Calculations on the (211) surface of NaCaP (P4/nmm) with DFT (r2SCAN) yield a γ$_{surf}$ of 0.58 J m⁻². With EAM (force field), we obtain for the (10-11) surface of Pd4Ag (R-3m) (4.8 Å film) a γ$_{surf}$ of 1.60 J m⁻². With DFT (PBEsol), we obtain for a (100)-oriented surface of intermetallic WRhPt (Imm2, no. 44) (6.8 Å film) a γ$_{surf}$ of 3.04 J m⁻². With DFT (r2SCAN), we obtain for a (01$\bar{1}$)-oriented surface of ordered W$_{0.5}$Mo$_{0.5}$O$_{2}$ (P$\bar{1}$, no. 2) a γ$_{surf}$ of 1.54 J m⁻². With r2SCAN+rVV10, we obtain for a (100)-oriented surface of ordered SnTe$_{0.25}$S$_{0.75}$ (Pm, no. 6) a γ$_{surf}$ of 0.32 J m⁻². Calculations on a (100)-oriented surface of intermetallic Ba$_{2}$Rh$_{2}$Sn (C2/c, no. 15) with r2SCAN+rVV10 yield a γ$_{surf}$ of 0.84 J m⁻². Calculations on a (010)-oriented surface of Zn$_{8}$FeGa$_{3}$O$_{9}$N$_{3}$ (P1, no. 1) with DFT (r2SCAN) yield a γ$_{surf}$ of 0.95 J m⁻². With DFT (r2SCAN), we obtain for a (001)-oriented surface of Ni$_{15}$Zn$_{4}$As (nickel zinc arsenide) (P4/mmm, no. 123) a γ$_{surf}$ of 1.63 J m⁻².